formula	space group	functional	net magnetization [Bohr magnetons per atom]
orthorhombic Mg2Ba8Li6NF23	Imm2	r²SCAN	0.00